crystal & functional & remark & result \\
\hline
fcc Cu(111) on a cubic Laves phase HfMo$_2$(111) substrate, lattice match 2 & r2SCAN+rVV10 & - & work per unit area to separate the interface into two free surfaces 3.96 J/m2; closest atomic contact across the interface 2.52 Å; work function difference (Cu minus HfMo$_2$) 0.126 eV \\
rhombohedral RbLuS$_2$(0001) on a tetragonal CuInS$_2$(101) substrate & r2SCAN+rVV10 & - & work per unit area to separate the interface into two free surfaces 0.414 J/m2; closest atomic contact across the interface 3.32 Å; interface dipole -3.87 eV \\
cubic YPd$_3$(100) on a zircon-type HfSiO$_4$(110) substrate & r2SCAN+rVV10 & this method failed a lab check: work of separation & work per unit area to separate the interface into two free surfaces 1.22 J/m2 \\
cubic RbF(100) on a cubic CsF(100) substrate, lattice match 2 & r2SCAN+rVV10 & - & work per unit area to separate the interface into two free surfaces 0.219 J/m2; closest atomic contact across the interface 2.85 Å; interface dipole 0.264 eV \\
CuPd(110) on Ta-terminated TaN(10$\bar{1}$1) (tungsten carbide structure) & r2SCAN+rVV10 & - & reversible work per unit area to separate the interface into two free surfaces 4.37 J/m2; W$_{adh}$ (upper limit 2 × metal surface energy) 3.90 J/m2; contact angle θ 0 °; vertical distance across the interface 2.22 Å \\
AlB2-type YSi$_2$(10$\bar{1}$0) on a rhombohedral PdCoO$_2$(01$\bar{1}$5) substrate & r2SCAN+rVV10 & - & work per unit area to separate the interface into two free surfaces 3.29 J/m2; closest atomic contact across the interface 1.68 Å; work function difference (YSi$_2$ minus PdCoO$_2$) 0.28 eV \\
cubic BaTe(100) on a tetragonal Ga$_2$AsP(001) [zincblende (100)] substrate & r2SCAN+rVV10 & - & work per unit area to separate the interface into two free surfaces 0.54 J/m2; closest atomic contact across the interface 2.71 Å; interface dipole -1.14 eV \\
hexagonal Sr(0001) on a tetragonal Ba$_4$As$_2$O(001) substrate & r2SCAN+rVV10 & this method failed a lab check: work of separation & work per unit area to separate the interface into two free surfaces 0.53 J/m2 \\
hexagonal Co(0001) on an α-Mg$_3$Sb$_2$(01$\bar{1}$1) substrate, lattice match 2 & r2SCAN+rVV10 & this method failed a lab check: work of separation & work per unit area to separate the interface into two free surfaces 1.74 J/m2 \\
orthorhombic La$_3$TaO$_7$(001) on a cubic La$_2$Hf$_2$O$_7$(110) substrate & r2SCAN+rVV10 & - & work per unit area to separate the interface into two free surfaces 1.71 J/m2; closest atomic contact across the interface 1.93 Å \\
Pm-3m SrZrO3(110) on P213 ZrOS(110) & r2SCAN+rVV10 & - & work per unit area to separate the interface into two free surfaces 1.97 J/m2; closest atomic contact across the interface 2.01 Å; interface dipole -1.04 eV \\
tetragonal AgTaF$_6$(102) on a cubic BAs(110) substrate & r2SCAN+rVV10 & - & work per unit area to separate the interface into two free surfaces 0.74 J/m2; closest atomic contact across the interface 1.47 Å; interface dipole 0.80 eV \\
cubic ScPtSb(110) on an orthorhombic In$_4$Te$_3$(010) substrate & r2SCAN+rVV10 & - & work per unit area to separate the interface into two free surfaces 0.76 J/m2; closest atomic contact across the interface 2.69 Å; interface dipole 0.17 eV \\
Pm-3m SrZrO3(100) on F-43m GaSb(100), fit 2 & r2SCAN+rVV10 & - & work per unit area to separate the interface into two free surfaces 1.27 J/m2; closest atomic contact across the interface 1.86 Å; interface dipole -1.42 eV \\
cuprite Cu$_2$O(110) on a hexagonal BN(0001) substrate & r2SCAN+rVV10 & - & work per unit area to separate the interface into two free surfaces 0.649 J/m2; closest atomic contact across the interface 2.09 Å \\
Fm-3m GeTe(100) on P-4m2 AlInP2(100) [zincblende (110)] & r2SCAN+rVV10 & - & work per unit area to separate the interface into two free surfaces 0.727 J/m2; closest atomic contact across the interface 2.42 Å; interface dipole -0.990 eV \\
Im-3m Mo(110) on I-42d CuGaSe2(110), fit 2 & r2SCAN+rVV10 & this method failed a lab check: work of separation & work per unit area to separate the interface into two free surfaces 2.44 J/m2 \\
hexagonal Hf$_2$S(10$\bar{1}$2) on a tetragonal MgSiAs$_2$(110) substrate & r2SCAN+rVV10 & this method failed a lab check: work of separation & work per unit area to separate the interface into two free surfaces 2.64 J/m2 \\
marcasite-type CuSe$_2$(010) on a trigonal Ti$_6$O(10$\bar{1}$0) substrate & r2SCAN+rVV10 & - & work per unit area to separate the interface into two free surfaces 4.65 J/m2; closest atomic contact across the interface 2.40 Å; work function difference (CuSe$_2$ minus Ti$_6$O) 2.00 eV \\
cubic LaSb(100) on a cubic BAs(110) substrate & r2SCAN+rVV10 & this method failed a lab check: work of separation & work per unit area to separate the interface into two free surfaces 0.85 J/m2 \\
M'-GdTaO$_4$(010) on a cubic Ge(111) substrate & r2SCAN+rVV10 & - & work per unit area to separate the interface into two free surfaces 0.731 J/m2; closest atomic contact across the interface 2.05 Å; interface dipole -0.804 eV \\
Ibam SiS2(010) on Fdd2 Au2O3(010) & r2SCAN+rVV10 & - & work per unit area to separate the interface into two free surfaces 1.05 J/m2; closest atomic contact across the interface 1.62 Å; interface dipole -1.15 eV \\
Pm-3m HoTl(110) on Pmc21 AlGaN2(100) [wurtzite (11-20)], fit 2 & r2SCAN+rVV10 & this method failed a lab check: work of separation & work per unit area to separate the interface into two free surfaces 1.84 J/m2 \\
trigonal Ta$_2$C(01$\bar{1}$1) on a WC-type MoP(0001) substrate & r2SCAN+rVV10 & - & work per unit area to separate the interface into two free surfaces 5.45 J/m2; closest atomic contact across the interface 2.23 Å; work function difference (Ta$_2$C minus MoP) 0.325 eV \\